r2SCAN+rVV10 predicts that the point defect V_Al⁰ in ordered Ga₀.₈Al₀.₂Sb (space group R3m) (at the Al-rich extreme) has a formation energy of the unrelaxed defect of 3.13 eV.
DFT-r2SCAN gives the point defect V_O⁰ in Sn₇Ti₃O₂₀ (space group Cmmm) (4i, frac. coords. 0 0.3 0, μ_O at the O-rich limit) a formation energy of the unrelaxed defect of 4.96 eV and a change in net magnetic moment of 0.0 Bohr magnetons.
DFT-r2SCAN gives the point defect V_Bi⁰ in Ca₂BiO₆As (space group Cmc2₁) (at the Bi-rich extreme) a formation energy of the unrelaxed defect of 8.27 eV and a change in net magnetic moment of 1 Bohr magnetons.
DFT-r2SCAN gives the point defect V_Ga⁰ in GaY₃O₆ (space group Cmc2₁) (at the Ga-rich extreme) a formation energy of the unrelaxed defect of 9.59 eV and a change in net magnetic moment of 1 Bohr magnetons.
DFT-r2SCAN predicts that the point defect V_Fe⁰ in inverse Heusler CoFe₂Ge (4a site (0, 0, 0), Fe-rich conditions) has a formation energy of the unrelaxed defect of 0.37 eV and a change in net magnetic moment of -0.8 Bohr magnetons.
DFT-r2SCAN gives the point defect V_In⁰ in Ti₂In₂O₇ (space group C2/m) (at the In-rich extreme) a formation energy of the unrelaxed defect of 11.09 eV and a change in net magnetic moment of 1 Bohr magnetons.
r2SCAN+rVV10 predicts that the point defect V_In⁰ in chalcopyrite InCuTe₂ (at the In-rich extreme) has a formation energy of the unrelaxed defect of 2.50 eV.
DFT-r2SCAN predicts that the point defect V_S⁰ in α-LaS₂ (space group P2₁/c) (in the sulfur-rich limit, 4e position at fractional coordinates 0.5, 0.65, 0.4) has a formation energy of the unrelaxed defect of 1.37 eV and a change in net magnetic moment of 0.0 Bohr magnetons.
r2SCAN+rVV10 gives a neutral Ba vacancy in Ba3In2P4 (space group C2/c) (site 4e at 0 0.1 0.25, Ba-rich) a formation energy of the unrelaxed defect of 5.41 eV and a change in net magnetic moment of 0.0 Bohr magnetons.
DFT-r2SCAN gives a neutral Sn vacancy in Sc3Pd12Sn (space group P4/mmm) (Sn-rich) a formation energy of the unrelaxed defect of 3.28 eV and a change in net magnetic moment of 0.0 Bohr magnetons.
DFT-r2SCAN gives a neutral Sr vacancy in rock-salt SrO (space group Fm-3m) (Sr-rich) a formation energy of the unrelaxed defect of 9.11 eV and a change in net magnetic moment of 2 Bohr magnetons.
DFT-r2SCAN predicts that the point defect V_O⁰ in sanbornite (BaSi₂O₅) (Wyckoff 8d, x = 0.22, y = 0.05, z = 0.35, oxygen-rich growth) has a formation energy of the unrelaxed defect of 6.65 eV and a change in net magnetic moment of 0.0 Bohr magnetons.
DFT-r2SCAN predicts that a neutral La vacancy in LaPt2Si2 (space group P4/nmm) (La-rich) has a formation energy of the unrelaxed defect of 4.94 eV and a change in net magnetic moment of 0.0 Bohr magnetons.
DFT-r2SCAN gives a neutral In vacancy in YCu4In (space group F-43m) (In-rich) a formation energy of the unrelaxed defect of 2.77 eV.
DFT-r2SCAN predicts that the point defect V_Mo⁰ in NiMoP (space group P6̄2m) (at the Mo-rich extreme) has a formation energy of the unrelaxed defect of 0.48 eV and a change in net magnetic moment of 0.0 Bohr magnetons.
DFT-r2SCAN predicts that the point defect V_P⁰ in ordered Ga₀.₇₅Al₀.₂₅P (space group P4̄3m) (at the P-rich extreme) has a formation energy of the unrelaxed defect of 4.42 eV and a change in net magnetic moment of 1 Bohr magnetons.
DFT-r2SCAN predicts that a neutral Cd vacancy in Mg5CdO6 (space group C2/m) (Cd-rich) has a formation energy of the unrelaxed defect of 5.61 eV.
DFT-r2SCAN predicts that the point defect V_Mg⁰ in SnMgSr (space group Pnma) (at the Mg-rich extreme) has a formation energy of the unrelaxed defect of 1.52 eV and a change in net magnetic moment of 0.0 Bohr magnetons.
DFT-r2SCAN predicts that a neutral Rh vacancy in B2 RhAl (space group Pm-3m) (Rh-rich) has a formation energy of the unrelaxed defect of 2.40 eV and a change in net magnetic moment of 0.0 Bohr magnetons.
DFT-r2SCAN predicts that the point defect V_K⁰ in TaGdNaKO₅ (space group P4/nmm) (at the K-rich extreme) has a formation energy of the unrelaxed defect of 4.03 eV and a change in net magnetic moment of -1 Bohr magnetons.
DFT-r2SCAN gives the point defect V_Sn⁰ in SnTa₃ (space group Pm3̄n) (at the Sn-rich extreme) (remark: ends as Ta on Sn's site beside a vacancy of Ta) a formation energy of the unrelaxed defect of 4.74 eV and a change in net magnetic moment of 0.0 Bohr magnetons.
DFT-r2SCAN gives the point defect V_Ir⁰ in Ir₃ScB₂ (space group P6/mmm) (at the Ir-rich extreme) (remark: Another defect let the crystal relax to a form that is 3 meV per atom lower, so the crystal may be unstable, though in a metal so small a gain may come from the sampling of k-points) a formation energy of the unrelaxed defect of 2.76 eV.
DFT-r2SCAN gives a neutral Ti vacancy in Ti2InN (space group P63/mmc) (Ti-rich) a formation energy of the unrelaxed defect of 3.02 eV and a change in net magnetic moment of 0.0 Bohr magnetons.
DFT-r2SCAN gives the point defect V_Ge⁰ in MnTiGe (space group P6̄2m) (1a site (0, 0, 0), Ge-rich conditions) a formation energy of the unrelaxed defect of 2.98 eV and a change in net magnetic moment of -0.3 Bohr magnetons.